Gd2CN2O2 (P-3m1), +0.75% biaxial strain in the (0001) plane by HSE06+BSE (remark: doubtful) → electron–hole binding energy of the lowest direct excitonic state 0.677 eV, index of refraction n at a wavelength of 589 nm accounting for electron-hole attraction 2.055
NaLa2TaS2O4 (P1) by HSE06+BSE (remark: doubtful) → electron–hole binding energy of the lowest direct excitonic state 0.407 eV, optical gap (lowest bright exciton) 3.435 eV, index of refraction n at a wavelength of 589 nm accounting for electron-hole attraction 2.434
Cs2ZrClBr5 (I4mm) by HSE06+BSE → electron–hole binding energy of the lowest direct excitonic state 1.345 eV, optical gap (lowest bright exciton) 2.868 eV, index of refraction n at a wavelength of 589 nm accounting for electron-hole attraction 2.081
double perovskite Ba2ScNbO6 by HSE06+BSE → electron–hole binding energy of the lowest direct excitonic state 0.514 eV, index of refraction n at a wavelength of 589 nm accounting for electron-hole attraction 2.324
Rb2NaNF6 (Fm-3m) by evGW0+BSE → electron–hole binding energy of the lowest direct excitonic state 2.482 eV, optical gap (lowest bright exciton) 4.272 eV, index of refraction n at a wavelength of 589 nm accounting for electron-hole attraction 1.702
alpha-CaF2 by HSE06+BSE → electron–hole binding energy of the lowest direct excitonic state 1.223 eV, index of refraction n at a wavelength of 589 nm accounting for electron-hole attraction 1.530; vs observed: exciton binding energy 1 eV (single crystal, from exciton peak to conduction band bottom, spectra accuracy about 0.6 eV, X-ray emission/quantum yield spectra), refractive index 1.41 (3-5 um infrared band)
HfTiO4 (I41/amd) by HSE06+BSE → electron–hole binding energy of the lowest direct excitonic state 0.497 eV, index of refraction n at a wavelength of 589 nm accounting for electron-hole attraction 2.228; vs observed: HfTiO4 (orthorhombic, Pbcn): refractive index 2.2 (film, at 550 nm, annealed, XPS Hf:Ti 0.38:0.62)
MgBH5 (C2/c) by HSE06+BSE → electron–hole binding energy of the lowest direct excitonic state 1.207 eV, optical gap (lowest bright exciton) 5.102 eV, index of refraction n at a wavelength of 589 nm accounting for electron-hole attraction 1.871
ZrGeO4 (C2/m) by G0W0+BSE → electron–hole binding energy of the lowest direct excitonic state 0.661 eV, reflectance at 589 nm 10.43 %, n(589 nm) 1.954
NaCaLaBr6 (P3), -2.25% biaxial strain in the (11-20) plane by HSE06+BSE (remark: doubtful) → electron–hole binding energy of the lowest direct excitonic state 0.887 eV, optical gap (lowest bright exciton) 4.132 eV, index of refraction n at a wavelength of 589 nm accounting for electron-hole attraction 2.157
NaBiAg2Cl6 (R3), at 6 GPa by G0W0+BSE → electron–hole binding energy of the lowest direct excitonic state 0.708 eV, optical gap (lowest bright exciton) 4.446 eV, index of refraction n at a wavelength of 589 nm accounting for electron-hole attraction 2.042
ZnTa2O6 (C2), +1.2% biaxial strain in the (001) plane by HSE06+BSE → electron–hole binding energy of the lowest direct excitonic state 0.881 eV, optical gap (lowest bright exciton) 4.930 eV, index of refraction n at a wavelength of 589 nm accounting for electron-hole attraction 2.167
CaCdC2O6 (R-3), on the lattice of CaMgC2O6 by G0W0+BSE → electron–hole binding energy of the lowest direct excitonic state 2.392 eV, optical gap (lowest bright exciton) 6.518 eV, index of refraction n at a wavelength of 589 nm accounting for electron-hole attraction 1.786
Rb2YScS4 (P-3m1) by HSE06+BSE → electron–hole binding energy of the lowest direct excitonic state 0.712 eV, optical gap (lowest bright exciton) 2.866 eV, index of refraction n at a wavelength of 589 nm accounting for electron-hole attraction 2.507
Rb2AuH5 (I4mm), +3.6% biaxial strain in the (001) plane by G0W0+BSE → electron–hole binding energy of the lowest direct excitonic state 1.493 eV, optical gap (lowest bright exciton) 3.059 eV
SbNO (I212121) by HSE06+BSE (remark: doubtful: the reference from which the result counts may be unsound) → electron–hole binding energy of the lowest direct excitonic state 0.733 eV